{"formula": "hexagonal Y6MnSn2 intermetallic", "sg": "P-62m", "case": "(10-10) slab, 7.0 Å slab", "xc": "r2SCAN", "E_surf [J m⁻²]": 1.11}
{"formula": "hexagonal magnesium cobalt silicide Mg2Co3Si(10-10) surface", "sg": "P63/mmc", "xc": "r2SCAN", "E_surf [J m⁻²]": 1.81}
{"formula": "orthorhombic niobium oxyphosphate(100) surface", "xc": "r2SCAN", "E_surf [J m⁻²]": 0.91}
{"formula": "Ca2MgRh2", "sg": "P4/mbm", "case": "(100) surface, 6.9 Å film", "xc": "r2SCAN", "E_surf [J m⁻²]": 1.13}
{"formula": "SrBi2O6", "sg": "P-31m", "case": "(0001) surface", "xc": "r2SCAN", "remark": "perhaps lowered by a distortion", "E_surf [J m⁻²]": 1.48}
{"formula": "monoclinic POBr2F (phosphoryl dibromide fluoride)", "sg": "P21/c", "case": "(10-1) slab", "xc": "r2SCAN+rVV10", "remark": "perhaps lowered by a distortion", "E_surf [J m⁻²]": 0.15}
{"formula": "SbI", "sg": "C2/m", "case": "(100) surface", "xc": "r2SCAN+rVV10", "E_surf [J m⁻²]": 0.13}
{"formula": "orthorhombic MgLa2 intermetallic", "sg": "Cmcm", "case": "(001) slab, 8.6 Å slab", "xc": "r2SCAN", "remark": "doubtful: the cells may differ in a second way, such as a distortion that only some of them made, so their differences needn't come from the stated change", "E_surf [J m⁻²]": 0.82}
{"formula": "hexagonal lanthanum gold germanide LaAuGe(11-20) surface", "sg": "P-6m2", "case": "6.6 Å slab", "xc": "PET-MAD-S 1.6 (machine-learned potential)", "E_surf [J m⁻²]": 1.20}
{"formula": "tetragonal lutetium bismuth oxide LuBi3O6(103) surface", "sg": "I-42m", "xc": "r2SCAN", "E_surf [J m⁻²]": 0.64}
{"formula": "Ca2Pd2Si", "sg": "Fdd2", "case": "(010) surface, ending in half a plane of Si over Ca", "xc": "r2SCAN", "E_surf [J m⁻²]": 1.19}
{"formula": "orthorhombic MnNi5 intermetallic", "sg": "Cmmm", "case": "(100) slab, 7.0 Å slab", "xc": "HSE06", "remark": "doubtful: it includes the strain energy of another functional's geometry", "E_surf [J m⁻²]": 1.77}
{"formula": "BaLaCuTe3", "sg": "Pnma", "case": "(101) surface", "xc": "r2SCAN+rVV10", "E_surf [J m⁻²]": 0.53}
{"formula": "BiCrO4F", "sg": "C2/m", "case": "(001) surface, ending in O over CrO", "xc": "r2SCAN", "E_surf [J m⁻²]": 0.32}
{"formula": "monoclinic Ca2MgCu2 intermetallic", "sg": "C2/c", "case": "(11-1) slab", "xc": "r2SCAN", "E_surf [J m⁻²]": 0.76}
{"formula": "tetragonal Tl6SCl4(101) surface", "sg": "P4/mnc", "case": "outermost layer Cl, subsurface Tl", "xc": "r2SCAN+rVV10", "E_surf [J m⁻²]": 0.29}
{"formula": "tetragonal NaLi5Cu4Be5Sn4SiS20(100) surface", "sg": "I-4", "xc": "r2SCAN", "E_surf [J m⁻²]": 0.63}
{"formula": "Au2Ge", "sg": "Pbcn", "case": "(100) surface", "xc": "r2SCAN", "E_surf [J m⁻²]": 0.35}
{"formula": "tetragonal SmNi2B2C(112) surface", "sg": "I4/mmm", "case": "NM calculation", "xc": "r2SCAN", "E_surf [J m⁻²]": 1.59}
{"formula": "cubic Ag5Zn8 intermetallic", "sg": "I-43m", "case": "(411) slab", "xc": "r2SCAN", "E_surf [J m⁻²]": 1.08}
{"formula": "monoclinic Ho2O3 (holmium oxide)", "sg": "C2/m", "case": "(401) slab", "xc": "r2SCAN", "E_surf [J m⁻²]": 1.12}
{"formula": "CsCl-type cesium hydride(110) surface", "case": "7.9 Å slab", "xc": "PET-OMAD-S (machine-learned potential)", "E_surf [J m⁻²]": 0.18}
{"formula": "ferroelectric orthorhombic zirconia(110) surface", "case": "3.6 Å slab", "xc": "HSEsol", "remark": "doubtful: it includes the strain energy of another functional's geometry", "E_surf [J m⁻²]": 1.22, "lab value": "ZrO2 (amorphous): mean surface energy = 0.7 J/m² (surface enthalpy, derived from calorimetric data)"}
{"formula": "WFe", "sg": "P63/mmc", "case": "(10-12) surface", "xc": "r2SCAN", "E_surf [J m⁻²]": 3.04}
{"formula": "orthorhombic barium indium oxide Ba4In6O13(100) surface", "sg": "Iba2", "case": "outermost layer a half-occupied layer of O, subsurface O", "xc": "r2SCAN", "E_surf [J m⁻²]": 0.94}
{"formula": "tetragonal scandium vanadium palladium antimonide ScV2Pd4Sb4(101) surface", "sg": "I-42m", "xc": "r2SCAN", "E_surf [J m⁻²]": 1.06}
{"formula": "tetragonal LaMgZnTaO6(001) surface", "sg": "P42/n", "xc": "r2SCAN", "remark": "may be polar", "E_surf [J m⁻²]": 1.68}
{"formula": "ScHf3Si4", "sg": "Pmm2", "case": "(111) surface", "xc": "r2SCAN", "E_surf [J m⁻²]": 1.56}
{"formula": "orthorhombic magnesium tungsten nitride Mg3WN4(110) surface", "sg": "Pmn21", "xc": "r2SCAN", "E_surf [J m⁻²]": 1.28}
{"formula": "LaYO3", "sg": "R-3", "case": "(0001) surface", "xc": "r2SCAN", "E_surf [J m⁻²]": 0.85}
{"formula": "Zr2RhAu3", "sg": "P4/mmm", "case": "(103) surface", "xc": "r2SCAN", "E_surf [J m⁻²]": 1.25}
{"formula": "orthorhombic europium nickel arsenide EuNi5As3(010) surface", "sg": "Cmcm", "case": "outermost layer a half-occupied layer of Ni, subsurface 2 Ni and 3 As", "xc": "r2SCAN", "E_surf [J m⁻²]": 1.28}